First-principles data

| formula | symmetry | case | functional | median mean free path of heat-carrying phonons [nm] | median vg of heat-carrying phonons [km/s] | median τph (heat carriers) [ps] |
|---|---|---|---|---|---|---|
| orthorhombic KGaSe2O6 | Pnma, No. 62 | T/K = 600 | DFT (r2SCAN) | 5.7 | 2.4 | 2.1 |
| rhombohedral SrLi4P2 | R-3m, No. 166 | T/K = 300 | DFT (r2SCAN) | 23 | 3.5 | 6.6 |
| orthorhombic La2Ba2O5 | Pnma, No. 62 | T/K = 300 | DFT (r2SCAN) | 6.9 | 1.7 | 4.4 |
| tetragonal Mn2GeSe4 | I-42m, No. 121 | T/K = 600 | r²SCAN+rVV10 | 21 | 1.8 | 11 |
| monoclinic Co2SrO4 | P21/m, No. 11 | T/K = 300 | r²SCAN+U | 54 | 3.7 | 14 |
| calcite lutetium borate | - | T/K = 600 | DFT (r2SCAN) | 23 | 2.7 | 7.1 |
| NiPt2O6 | P-31m | at 300 K | r²SCAN+U | 56 | 2.5 | 22 |
| tetragonal RuSnCrO6 | P42nm, No. 102 | T/K = 300 | r²SCAN+U | 110 | 3.9 | 24 |
| monoclinic Ga5AgSe8 | C2, No. 5 | T/K = 600 | DFT (r2SCAN) | 36 | 1.8 | 17 |
| tetragonal CoSr2BaO5 | I4/mcm, No. 140 | T/K = 300 | r²SCAN+U | 11 | 2.6 | 3.7 |
| double perovskite MoZnBa2O6 | - | T/K = 300 | DFT (r2SCAN) | 10 | 2.8 | 4.3 |
| IrGeP | Pmn21 | at 600 K | DFT (r2SCAN) | 46 | 2.8 | 15 |
| triclinic AgCuSe2O8 | P-1, No. 2 | T/K = 300 | DFT (r2SCAN) | 15 | 2.3 | 6.5 |
| hexagonal cesium nickel fluoride | - | T/K = 300 | r²SCAN+U | 15 | 4.6 | 3.4 |
| monoclinic Cd2BiAg3O6 | C2/m, No. 12 | T/K = 300 | DFT (r2SCAN) | 79 | 2.3 | 35 |
| PtCu3 | Pm-3m | at 300 K | DFT (r2SCAN) | 14 | 2.3 | 5.3 |
| orthorhombic YPS | Pnma, No. 62 | T/K = 600 | DFT (r2SCAN) | 12 | 3.0 | 3.7 |
| cubic Ca8N4S | F-43m, No. 216 | T/K = 600 | DFT (r2SCAN) | 15 | 3.3 | 4.1 |
| Na2MgSn | P63/mmc | at 300 K | DFT (r2SCAN) | 18 | 2.3 | 7.3 |
| hexagonal AlMgCe3S7 | P63, No. 173 | T/K = 300 | DFT (r2SCAN) | 45 | 2.4 | 15 |
| thortveitite-type scandium disilicate | - | T/K = 600 | DFT (r2SCAN) | 14 | 4.2 | 3.0 |
| Mg4MnTe4S | I-4 | at 300 K | r²SCAN+rVV10 | 200 | 2.1 | 85 |
| γ-orthorhombic boron | - | T/K = 300 | DFT (r2SCAN) | 170 | 9.0 | 16 |
| tetragonal ordered Sn0.25Ge0.25Si0.5 | I-42d, No. 122 | T/K = 600 | DFT (r2SCAN) | 270 | 2.8 | 97 |
| V(PO4)F | C2/c | at 300 K | r²SCAN+U | 27 | 3.6 | 6.8 |
| orthorhombic HoNaGeO4 | Pnma, No. 62 | T/K = 300 | DFT (r2SCAN) | 36 | 2.6 | 13 |
| rhombohedral Bi2SrSe4 | R-3m, No. 166 | T/K = 300 | r²SCAN+rVV10 | 25 | 1.5 | 16 |
| orthorhombic BaGeOF4 | Pbcm, No. 57 | T/K = 600 | DFT (r2SCAN) | 4.6 | 2.3 | 2.1 |
| monoclinic strontium metaphosphate (SrP2O6) | P21/c, No. 14 | T/K = 300 | DFT (r2SCAN) | 6.3 | 2.2 | 3.0 |
| orthorhombic bismuth vanadate | - | T/K = 300 | DFT (r2SCAN) | 1.2 | 1.9 | 0.82 |
| BaSrTe2 | R-3m | at 300 K | r²SCAN+rVV10 | 30 | 1.7 | 15 |
| NiAl3 | Pnma | at 600 K | DFT (r2SCAN) | 12 | 3.8 | 3.2 |